Simulation summary

Sr2Zn2O2TeSe in P3m1, electrons by HSE06 + spin-orbit coupling => peak thermoelectric power factor per relaxation time at 300 K 2.4 ×10¹⁰ W/(m K² s), peak thermoelectric power factor per relaxation time at 600 K 6.9 ×10¹⁰ W/(m K² s), peak thermoelectric power factor per relaxation time at 900 K 11 ×10¹⁰ W/(m K² s)
Ag₃SiTe₄ in No. 31 by PBEsol => Debye temperature from elastic wave velocities 144.8 K